## bilayer with In2Se3-tet on top of Bi₂Se₃
HSE06 with r²SCAN's spin-orbit shift results
remark: unreliable, as it has next to no gap
calculated upper sheet's gap: 1.50 eV